hybrid DFT (HSE06) run on MgZnTaN₃ (C2/m) finished: volume of the unit cell (24 atoms) = 249.8 Å³, volume per atom = 10.41 Å³
HSEsol+SOC run on Ta2Sn (P63/mmc) finished: volume of the unit cell = 110.6 Å³, number of atoms in the cell = 6, volume per atom = 18.43 Å³
DFT (r2SCAN) run on RbTe (Pbam) finished: volume of the unit cell (8 atoms) = 322.7 Å³
optPBE-vdW run on YCO (C2/m) finished: volume of the unit cell (12 atoms) = 173.2 Å³
DFT (r2SCAN) run on SrZrO₃ (strontium zirconate) (C2/c) finished: volume of the unit cell (40 atoms) = 622.8 Å³, volume per atom = 15.57 Å³
DFT (PBEsol) run on PdCoO₂ delafossite finished: volume of the unit cell (hexagonal axes) = 121.4 Å³, number of formula units Z = 3
hybrid DFT (HSE06) run on D019 Fe₃Ga (P6₃/mmc) (remark: doubtful) finished: volume of the unit cell (Z = 2) = 104.6 Å³
DFT (r2SCAN) run on Fr₃Cs₃H₂F₄ (C2/m) finished: volume of the unit cell (24 atoms) = 711.7 Å³
PET-OMAD-S (machine-learned potential) run on GaAl3As4 (R3m) finished: volume of the unit cell (hexagonal axes, 24 atoms) = 548.6 Å³, volume per atom = 22.86 Å³
r2SCAN+rVV10 run on FeVTe₂ (P2₁/c) finished: volume of the unit cell (16 atoms) = 380.6 Å³
r2SCAN+rVV10 run on In2GeSe2 (R3m) finished: volume of the unit cell (hexagonal axes, 30 atoms) = 873.3 Å³
r2SCAN+U+rVV10 run on Li₄Co₃Ti₃Sb₂O₁₆ (Cm) finished: volume of the unit cell (Z = 2) = 585.8 Å³
PET-OMat-S (machine-learned potential) run on Pb₇SnTe₈ (Fm3̄m) finished: volume of the unit cell = 2251 Å³, number of atoms in the cell = 64
r2SCAN+rVV10 run on Tl₃Ce₂ZrSe₆ (C2/m) finished: volume of the unit cell = 699.1 Å³, number of atoms in the cell = 24
PET-OMAD-S (machine-learned potential) run on WAlO4 (Cmmm) finished: volume of the unit cell = 119.2 Å³, number of formula units Z = 2, volume per atom = 9.931 Å³
r2SCAN+D3(BJ) run on CdI2-type nickel dioxide finished: volume of the unit cell (Z = 1) = 29.26 Å³
DFT (r2SCAN) run on Ta₃TiMo₂Pt₂ (I4mm) finished: volume of the unit cell = 262.6 Å³, number of formula units Z = 2
DFT (r2SCAN) run on perovskite YRuO₃ finished: volume of the unit cell (20 atoms) = 228.5 Å³, volume per atom = 11.43 Å³
DFT (PBEsol) run on CrB-type scandium monosilicide finished: volume of the unit cell = 141.1 Å³, number of atoms in the cell = 8, volume per atom = 17.64 Å³
hybrid DFT (HSE06) run on Ta₃RuVN₅ (P3m1) finished: volume of the unit cell = 102.0 Å³, number of atoms in the cell = 10, volume per atom = 10.20 Å³
SevenNet-l3i5 (machine-learned potential) run on SrPdCd (P-6m2) finished: volume of the unit cell (Z = 1) = 80.10 Å³
optB88-vdW run on GdPd₃ (Pm3̄m) finished: volume of the unit cell (4 atoms) = 70.88 Å³, volume per atom = 17.72 Å³
PET-OMat-S (machine-learned potential) run on Mo₃W₃Si₂ (R32) finished: volume of the unit cell (hexagonal axes, 24 atoms) = 359.1 Å³, volume per atom = 14.96 Å³
PET-OMat-S (machine-learned potential) run on Li₃YAs₂ (P3̄m1) finished: volume of the unit cell = 105.5 Å³, number of atoms in the cell = 6, volume per atom = 17.58 Å³